Calculated properties

| formula | space group | case | method | result |
|---|---|---|---|---|
| La2Rh3RuSi4 | P-4m2, No. 115 | neutral v_Ru defect, Ru-rich | DFT-r2SCAN | formation energy 2.46 eV |
| Fe3N2(012) | Pbcm, No. 57 | terminated by N (out of FeN) over Fe (out of FeN), Fe2N (out of Fe2N2) and FeN | DFT-r2SCAN | work function 4.72 eV |
| Pd13Sb2 | P-1, No. 2 | - | DFT-r2SCAN | states at Fermi level with spin-orbit coupling 0.59 per eV per atom |
| Li4BaAs2 | R-3m | - | SevenNet-l3i5 (machine-learned potential) | bulk modulus 27 GPa |
| HfPd2Pt | Cmcm | - | DFT-r2SCAN | calculated band gap with spin-orbit coupling 0.00 eV |
| LaRu2Si2Sr | P4mm, No. 99 | - | DFT-r2SCAN | interband ε2 (3 eV) 11; interband ε2 (5 eV) 7.0 |
| FN2Sr2 | C2/c, No. 15 | - | DFT-HSE06 | electronic permittivity 5.88; refractive index 2.42; birefringence 0.878; reflectance below the gap 0.173; electronic polarisability 13.3 Å³ per formula unit |
| La4AsP2N | Cmcm | - | r2SCAN+rVV10 | field gradient Vzz (N) 0.76 ×10²¹ V/m²; field gradient's asymmetry (N) 0.54; quadrupole coupling size (N) 0.375 MHz; highest NQR line (N) 0.331 MHz |
| chalcopyrite BCuSe2 | - | mobile electrons | PBEsol on HSE06 bands + spin-orbit coupling | highest phonon energy 76 meV |
| AgGaTe4Zn2 | I-42m, No. 121 | mobile electrons | HSE06 + spin-orbit coupling | Seebeck coefficient at 600 K (doping 1e+18 per cm³) -310 μV/K; Seebeck coefficient at 600 K (doping 1e+19 per cm³) -138 μV/K; Seebeck coefficient at 600 K (doping 1e+20 per cm³) -85 μV/K |
| WGa4 | Im-3m | - | DFT-r2SCAN | reflectance (450 nm) 50 %; reflectance (550 nm) 44 %; reflectance (633 nm) 41 %; reflectance (650 nm) 41 % |
| FeAu2InO6 | C2/c | - | r2SCAN+U shifted to the HSE06 gap | refractive index at 589 nm (along c) 2.26; refractive index at 589 nm (along b) 2.79; refractive index at 589 nm (perpendicular to the bc plane) 2.83 |
| Al4Ba2GeZn3 | P-4m2, No. 115 | - | DFT-r2SCAN | density 4.83 g/cm³ |
| B3Ba5FO9 | Pnma, No. 62 | - | B3LYP | formation energy -3.16 eV per atom |
| GaLi2Sc | Fm-3m, No. 225 | - | DFT-r2SCAN | volume 15.8 Å³ per atom |
| AgCu7 | P-6m2, No. 187 | -0.75% biaxial strain in the (10-10) plane | DFT-PBEsol | density of states within about 0.2 eV of the Fermi level 0.342 states/eV per atom; energy relative to the unstrained cell 0.769 meV/atom; mean in-plane stress, positive in tension -1.412 GPa |